Computed values

β-AgVO3 (space group Cm) was studied in r2SCAN with HSE06 band edges, where its E_C − E_F at the n-type dopability limit equals 0.78 eV.